Al5As3S3 (No. 25), F-for-S substitution, Wyckoff position 1b at (0, 0.5, 0.81), most favourable chemical potential limit for the defect | r2SCAN with HSE06 band edges (remark: further charges may be stable) | formation energy (EF = Eg/2): 0.52 eV